TaFeGe (space group F-43m), elements: metals by r2SCAN meta-GGA (remark: another defect is cheaper) => minimum site-exchange energy of two unlike atoms 2.61 eV
Fe3Sb (space group P63/mmc), elements: metals by r2SCAN meta-GGA => minimum site-exchange energy of two unlike atoms 2.49 eV